Computed values

Crystal & Space group & Case & Theory & Mean distance to the nearest neighbour [Å] & Mean distance from the Au site to its 8 nearest neighbours [Å] \\
\hline
AuMg & #221 & on the lattice of MgPd & DFT (PBEsol) & 2.724 & 2.724 \\